First-principles data

Within DFT (r2SCAN), Bi<sub>15</sub>ScNb<sub>16</sub>O<sub>64</sub> in P1 is found to have a unit cell volume (96 atoms) of 1303 Å³.
Mg6Bi2N in Fm-3m was studied in DFT (r2SCAN), where its unit cell volume equals 731.9 Å³ and its number of atoms in the cell equals 36.
K<sub>2</sub>PbHfSe<sub>4</sub> in P2/m was studied in PET-OMat-S (machine-learned potential), where its unit cell volume (8 atoms) equals 236.5 Å³.
In<sub>3</sub>AlO<sub>6</sub> in P-6m2 was studied in SevenNet-0 (machine-learned potential), where its unit cell volume equals 126.6 Å³ and its number of formula units Z equals 1.
Within DFT (r2SCAN), BaSrScTaO<sub>6</sub> in Cm is found to have a unit cell volume of 271.5 Å³, a number of formula units Z of 2 and a volume per atom of 13.58 Å³.
Within DFT (r2SCAN), TiCoIrGe in I-4m2 is found to have a unit cell volume (Z = 2) of 106.3 Å³.
Within r2SCAN+rVV10, Ca2Y2Se5 in P-3m1 is found to have a unit cell volume of 244.8 Å³, a number of atoms in the cell of 9 and a volume per atom of 27.20 Å³.
Hf<sub>2</sub>WC<sub>3</sub> in P6<sub>3</sub>/mmc was studied in DFT (r2SCAN), where its unit cell volume equals 139.0 Å³ and its number of formula units Z equals 2.
Within PET-OMat-S (machine-learned potential), Mo2RhNi in P4/mmm is found to have a unit cell volume (4 atoms) of 55.81 Å³.
CoNiAl2 in P4/mmm was studied in DFT (PBEsol), where its unit cell volume (Z = 1) equals 46.00 Å³.
Bi<sub>2</sub>Cu<sub>3</sub>O<sub>8</sub> in P2<sub>1</sub>/c was studied in r2SCAN+U, where its unit cell volume equals 325.8 Å³ and its number of formula units Z equals 2.
Within rev-vdW-DF2, Cs3Na2GeAs3 in C2/m is found to have a unit cell volume of 1166 Å³ and a number of atoms in the cell of 36.